Task: estimate the PBE0 result for FeO2 (space group No. 102) ([100] axis strained by +1.6%, remaining dimensions unchanged).
Answer: highest spin magnetic moment among all atomic sites 1.893 μB

Q: What does r²SCAN+rVV10 give for a film of TbZn(110) on FeCo(110)?
A: The ideal work of separation is 3.34 J/m^2, the shortest film–substrate distance is 2.49 Å and the contact potential difference Φ(TbZn) − Φ(FeCo) is -1.28 eV.

Q: What does DFT-r2SCAN give for RuIr2Ag (space group No. 156)?
A: The average DOS within approximately ±0.2 eV of the Fermi level is 1.124 states/eV per atom and the mean Fermi velocity ⟨vF⟩ is 3.519 10⁵ m/s.

Task: estimate the DFT-HSE06 result for a random alloy of Ba0.7Sr1.3CuO3 (space group Immm).
Answer: calculated band gap Eg 2.91 eV

Task: estimate the DFT-r2SCAN result for TlPrMo2O8 (space group Pbcn).
Answer: average electron effective mass 2.00 m₀

Q: What does DFT-r2SCAN give for AgSbOS (space group Pbcm)?
A: The E_above_hull is 47 meV/atom, the crystal binding energy relative to isolated atoms is 3.47 eV/atom, the volumetric mass density is 6.07 g/cm³ and the formation energy per atom including spin-orbit coupling is -0.656 eV/atom.

Q: What does DFT-r2SCAN give for SrAuAl4 (space group Cmcm)?
A: The DOS(EF) is 0.27 per eV per atom.

Q: What does DFT-HSE06 give for LaMn2GeSi (space group No. 107)?
A: The net spin moment is 1.66 μB per atom.

Q: What does DFT-r2SCAN give for Mn3CrAl2B4 (space group No. 8)?
A: The net spin moment is 0.10 μB per atom.

Q: What does r²SCAN with HSE06 band edges give for Si on the Zn site in Cu2ZnSiS4 (space group No. 31)?
A: The unpaired-electron count n_unp at a net charge of +2 is 0.00, the unpaired-electron count n_unp at a net charge of +1 is 1, the unpaired-electron count n_unp at a net charge of 0 is 0.00, the unpaired-electron count n_unp at a net charge of -1 is 1 and the unpaired-electron count n_unp at a net charge of -2 is 0.00.

Q: What does DFT-r2SCAN give for Sc6Ga2O (space group Fm-3m)?
A: The on-site magnetic moment m_Sc is 0.28 μB and the on-site magnetic moment m_Ga is -0.06 μB.

Q: What does DFT-r2SCAN give for RuSbTe (space group Pmn21)?
A: The L* (CIELAB colour) is 73, the a* is -2, the yellowness (b*) is -3 and the chroma C* is 4.

Q: What does DFT-r2SCAN give for Sr2CaLa (space group No. 99)?
A: The Vzz at the Ca nucleus is -0.33 ×10²¹ V/m², the asymmetry parameter of the electric field gradient at Ca is 0.00, the Ca quadrupolar coupling magnitude is 0.323 MHz, the highest-frequency Ca NQR line is 0.069 MHz, the Vzz at the La nucleus is -1.20 ×10²¹ V/m² and the asymmetry parameter of the electric field gradient at La is 0.00.

Task: estimate the HSE06 + spin-orbit coupling result for n-type conduction in SnTaO3 (space group No. 5).
Answer: S at carrier concentration 1e+18 cm⁻³ and T = 600 K -80 μV/K, S at carrier concentration 1e+19 cm⁻³ and T = 600 K -128 μV/K and S at carrier concentration 1e+20 cm⁻³ and T = 600 K -63 μV/K

Q: What does DFT-r2SCAN give for ZrTa2Mn9 (space group No. 166)?
A: The DOS(EF) is 0.60 per eV per atom.

Q: What does DFT-PBEsol give for the (101) surface of Tb2O2Te (space group I4/mmm) (7.4 Å film)?
A: The WF is 2.60 eV.

Q: What does DFT-r2SCAN give for LaFeIn5 (space group No. 123)?
A: The max. atomic-sphere spin moment ms is 2.71 μB.

Task: estimate the PET-MAD-S 1.6 (machine-learned potential) result for BaAgBiTe3 (space group No. 11).
Answer: lowest optical-branch frequency at the BZ center (negative for an imaginary mode) 29.22 cm⁻¹

Task: estimate the DFT-r2SCAN result for KTaWO6 (space group Ima2).
Answer: hole effective mass along [100] 1.4 m₀, hole effective mass along [010] 3.9 m₀ and mh* (∥ c) 7.0 m₀

Task: estimate the r²SCAN+rVV10 result for Sr2MgN2 (space group No. 11).
Answer: shear modulus 29 GPa and Young's modulus E 74 GPa

Q: What does r²SCAN + spin-orbit coupling give for (C10H10N2)(C4O4) (space group No. 2)?
A: The spin-orbit-induced spin splitting in the valence band is 0.00 meV, the valence-band linear Rashba/Dresselhaus spin-splitting coefficient is 0.00 eV Å, the spin splitting ΔCB is 0.00 meV and the linear spin-splitting coefficient of the conduction band is 0.00 eV Å.

Task: estimate the r²SCAN+U shifted to the HSE06 gap result for BaSrInWO6 (space group C2/c).
Answer: calculated onset energy in excess of the band gap Eg 1.39 eV, direct-transition absorption onset at α = 10 × 10⁴ cm⁻¹ 4.50 eV, coefficient of direct absorption for 589 nm light 0.23 per μm and limiting efficiency of a 0.5-micrometre-thick solar cell based on the direct absorption spectrum 7.8 %

Task: estimate the DFT-HSE06 result for NaLiPdF5 (space group C2/c).
Answer: size of the largest magnetic moment inside any palladium atomic sphere 0.60 μB

Task: estimate the DFT-r2SCAN result for Ba3Y2O6 (space group I4/mmm).
Answer: E_f -3.24 eV/atom